Q: What does r2SCAN give for LaFeZn11 [C2/m, #12]?
A: The Drude plasma energy ħΩ_p is 2.89 eV, the √⟨v_F²⟩ is 4.10 ×10⁵ m/s, the ρ·λ is 27.4 ×10⁻¹⁶ Ω m², the ω_p,min is 2.35 eV, the ω_p,max is 3.44 eV and the resistivity–mean free path product along the best axis is 21.4 ×10⁻¹⁶ Ω m².

Q: What does r2SCAN+rVV10 give for Ba2Au2AsP [P-6m2, #187]?
A: The Drude plasma energy ħΩ_p is 1.12 eV, the √⟨v_F²⟩ is 4.66 ×10⁵ m/s, the ρ·λ is 218 ×10⁻¹⁶ Ω m², the ω_p,min is 0.41 eV, the ω_p,max is 1.34 eV and the resistivity–mean free path product along the best axis is 161 ×10⁻¹⁶ Ω m².

Task: estimate the r2SCAN result for Ni15Zn4Ga [P4/mmm, #123].
Answer: Drude plasma energy ħΩ_p 4.58 eV, √⟨v_F²⟩ 3.75 ×10⁵ m/s, ρ·λ 10.4 ×10⁻¹⁶ Ω m², ω_p,min 4.20 eV, ω_p,max 4.76 eV and resistivity–mean free path product along the best axis 9.54 ×10⁻¹⁶ Ω m²

Q: What does r2SCAN+U give for V6O11F [C2]?
A: The Drude plasma energy ħΩ_p is 1.35 eV, the √⟨v_F²⟩ is 1.94 ×10⁵ m/s, the ρ·λ is 55.6 ×10⁻¹⁶ Ω m², the ω_p,min is 0.99 eV, the ω_p,max is 1.74 eV and the resistivity–mean free path product along the best axis is 35.4 ×10⁻¹⁶ Ω m².

Q: What does r2SCAN give for Sc2Pd3Al [P-3m1, #164]?
A: The Drude plasma energy ħΩ_p is 4.58 eV, the √⟨v_F²⟩ is 4.82 ×10⁵ m/s, the ρ·λ is 12.0 ×10⁻¹⁶ Ω m², the ω_p,min is 4.44 eV, the ω_p,max is 4.84 eV and the resistivity–mean free path product along the best axis is 10.9 ×10⁻¹⁶ Ω m².

Task: estimate the r2SCAN result for Sr3CaMg4 [P4/mmm, #123].
Answer: Drude plasma energy ħΩ_p 4.49 eV, √⟨v_F²⟩ 5.67 ×10⁵ m/s, ρ·λ 15.1 ×10⁻¹⁶ Ω m², ω_p,min 4.39 eV, ω_p,max 4.55 eV and resistivity–mean free path product along the best axis 14.9 ×10⁻¹⁶ Ω m²

Q: What does r2SCAN give for Sc3Pd2Ge4 [C2/m, #12]?
A: The Drude plasma energy ħΩ_p is 3.09 eV, the √⟨v_F²⟩ is 4.48 ×10⁵ m/s, the ρ·λ is 24.1 ×10⁻¹⁶ Ω m², the ω_p,min is 1.97 eV, the ω_p,max is 3.66 eV and the resistivity–mean free path product along the best axis is 17.6 ×10⁻¹⁶ Ω m².

Task: estimate the r2SCAN result for ScAg8Zn2 [C2/m, #12].
Answer: Drude plasma energy ħΩ_p 4.70 eV, √⟨v_F²⟩ 6.89 ×10⁵ m/s, ρ·λ 16.4 ×10⁻¹⁶ Ω m², ω_p,min 4.24 eV, ω_p,max 5.19 eV and resistivity–mean free path product along the best axis 14.1 ×10⁻¹⁶ Ω m²

Q: What does r2SCAN give for FeNi5Pd12 [Cmmm]?
A: The Drude plasma energy ħΩ_p is 5.52 eV, the √⟨v_F²⟩ is 4.75 ×10⁵ m/s, the ρ·λ is 10.1 ×10⁻¹⁶ Ω m², the ω_p,min is 5.35 eV, the ω_p,max is 5.83 eV and the resistivity–mean free path product along the best axis is 8.85 ×10⁻¹⁶ Ω m².

Q: What does r2SCAN give for SrPt3Sb2 [C2/m]?
A: The Drude plasma energy ħΩ_p is 3.41 eV, the √⟨v_F²⟩ is 4.62 ×10⁵ m/s, the ρ·λ is 21.0 ×10⁻¹⁶ Ω m², the ω_p,min is 2.54 eV, the ω_p,max is 4.60 eV and the resistivity–mean free path product along the best axis is 11.8 ×10⁻¹⁶ Ω m².

Q: What does r2SCAN give for LaNiPt2Al4 [R-3m]?
A: The Drude plasma energy ħΩ_p is 4.58 eV, the √⟨v_F²⟩ is 4.99 ×10⁵ m/s, the ρ·λ is 13.1 ×10⁻¹⁶ Ω m², the ω_p,min is 3.18 eV, the ω_p,max is 5.14 eV and the resistivity–mean free path product along the best axis is 10.9 ×10⁻¹⁶ Ω m².

Task: estimate the r2SCAN result for Y2ScAlN [P4/mmm].
Answer: Drude plasma energy ħΩ_p 3.13 eV, √⟨v_F²⟩ 3.93 ×10⁵ m/s, ρ·λ 20.2 ×10⁻¹⁶ Ω m², ω_p,min 3.12 eV, ω_p,max 3.14 eV and resistivity–mean free path product along the best axis 20.0 ×10⁻¹⁶ Ω m²